DFT results

According to DFT (LDA), orthorhombic CoTe2 [Pnnm] has a DOS at EF of 0.985 states/eV per atom.